Simulation summary

Compound & Symmetry & Method & Lowest optical phonon at the zone centre (negative if imaginary) [cm⁻¹] & Mean linear thermal expansion coefficient at 300 K [10⁻⁶/K] & Thermal expansion coefficient across the c axis at 300 K [10⁻⁶/K] & Thermal expansion coefficient along the c axis at 300 K [10⁻⁶/K] & Mean Grüneisen parameter at 300 K & Heat capacity at constant pressure at 300 K [J/(mol K)] \\
\hline
TaSiAs & P4/nmm & PET-OMAD-S (machine-learned potential) & 103.4 & 8.309 & 8.846 & 7.234 & 1.718 & 68.07 \\